Simulation summary

We ran r2SCAN meta-GGA on the neutral Au vacancy (next to 1 Zn) in ZnAu2PtBa6 [R3] (supercell of 30 atoms) and found that its greatest distance moved by any host atom is 0.659 Å.